{"compound": "zirconium tin carbide MAX phase", "space_group": "P6₃/mmc", "method": "PBEsol + spin-orbit coupling", "ωp (E ∥ a) [eV]": 5.1, "ωp (E ∥ c) [eV]": 3.6}
{"compound": "ordered Hf₀.₅Zr₀.₅O₂", "space_group": "Pc", "system": "Ga_Hf-Ti_Hf associate, an ordered alloy", "method": "PBE0", "remark": "the host may rearrange around Ga_Hf–Ti_Hf(+1)", "(+/0) thermodynamic transition level above the valence band edge [eV]": 1.01}
{"compound": "MnO₄Ta", "space_group": "P1̄", "system": "at 600 K", "method": "r²SCAN+U", "κ_lat (a axis) [W/(m K)]": 4.2, "lattice contribution to the b-axis thermal conductivity [W/(m K)]": 5.0, "lattice thermal conductivity along the c axis [W/(m K)]": 3.3}
{"compound": "NbP₂Si₂Ti", "space_group": "P4mm", "method": "r²SCAN", "Bader partial charge averaged over Ti sites [e]": 1.46, "Bader partial charge averaged over Nb sites [e]": 1.30, "Bader partial charge averaged over Si sites [e]": -0.45, "Bader partial charge averaged over P sites [e]": -0.93}
{"compound": "CdMg₂Pd₉", "space_group": "P3̄m1", "method": "HISS", "volume per atom [Å³ per atom]": 16}
{"compound": "BaFe₄O₇", "space_group": "P6₃/m", "system": "at 300 K", "method": "r²SCAN+U", "lattice component of thermal conductivity (κl) [W/(m K)]": 4.1, "isotopically pure lattice thermal conductivity [W/(m K)]": 4.2, "lattice contribution to the thermal conductivity with 100 nm grains [W/(m K)]": 2.8, "lattice heat diffusivity [mm²/s]": 1.7, "volumetric heat capacity at constant volume [MJ/(m³ K)]": 2.44, "anharmonic phonon line width in % of frequency (heat-capacity-weighted average)": 2.5}
{"compound": "Cu₃AsS₂Se₂", "space_group": "I4̄2m", "system": "randomly mixed alloy", "method": "HSE", "calculated smallest direct band-gap energy Eg,dir [eV]": 0.35}
{"compound": "La2Co4Ge3Sb", "space_group": "P4mm", "method": "r²SCAN", "density of electronic states at εF [per eV per atom]": 0.52}
{"compound": "1L SnSe on a CuZn(110) electrode", "method": "r²SCAN+rVV10", "ideal work of separation (unrelaxed) [J/m²]": 0.967, "equilibrium interlayer distance deq [Å]": 2.583, "work function Φ of the contact [eV]": 4.799, "vacuum level shift on adding the 2D layer [eV]": -0.535}
{"compound": "Al₄P₄SZn", "space_group": "R3m", "method": "GW (G0W0@r²SCAN)", "calculated lowest direct band-gap energy E_dir [eV]": 3.458}
{"compound": "Tl3Pb2BiSe6", "space_group": "C2/m", "method": "r²SCAN+rVV10", "450 nm reflectance [%]": 48, "550 nm reflectance [%]": 43, "633 nm reflectance [%]": 35, "650 nm reflectance [%]": 34}
{"compound": "Pd5Al6", "space_group": "Immm", "method": "r²SCAN", "luminous transmittance of a 10 nm thick film [%]": 58, "energy width ΔE of the hyperbolic window [eV]": 0.00, "interband ε2 averaged over 800–2500 nm": 39}
{"compound": "AsO₅Ta", "space_group": "P4/n", "system": "at 300 K", "method": "r²SCAN", "κ_lat (a axis) [W/(m K)]": 11, "lattice contribution to the b-axis thermal conductivity [W/(m K)]": 11, "lattice thermal conductivity along the c axis [W/(m K)]": 9.4}
{"compound": "GaPdY", "space_group": "Pnma", "method": "r²SCAN", "unscreened plasma frequency [eV]": 3.8, "r.m.s. band velocity at the Fermi level [×10⁶ m/s]": 0.45, "total DOS at the Fermi level (both spins) [per eV per atom]": 0.54, "EPC constant λ": 0.52, "transport electron-phonon coupling constant": 0.53, "phonon energy ħω where cumulative λtr(ω) reaches λtr/2 [meV]": 11}
{"compound": "boron nitride (BN)", "space_group": "P6̄m2", "method": "r²SCAN+rVV10", "layer thickness between outermost atomic planes [Å]": 0, "strain ε of the layer when freed from the bulk [%]": 0.0, "interlayer d-spacing of the bulk [Å]": 3.25, "shortest distance between atoms in adjacent layers [Å]": 3.25}
{"compound": "Ba₂O₂Se₂Sn", "space_group": "I4/mmm", "method": "r²SCAN", "barium electric field gradient (Vzz) [×10²¹ V/m²]": 8.99, "EFG asymmetry (Ba)": 0.00, "magnitude of the Ba quadrupole coupling constant [MHz]": 51.3, "highest-frequency Ba NQR line [MHz]": 25.6, "tin electric field gradient (Vzz) [×10²¹ V/m²]": -12.4, "EFG asymmetry (Sn)": 0.00}